Computed values

compound  space group  functional  theoretical direct band gap [eV]
K2PtCl6-type ZrRb$_{2}$Cl$_{6}$  -  HSE06  4.84
MgCa$_{2}$N$_{2}$  #139  HSE06  0.39
Mo$_{2}$VRbO$_{8}$  #164  r2SCAN+U  1.35
Sc$_{4}$Ba$_{3}$O$_{9}$  #148  r²SCAN  4.22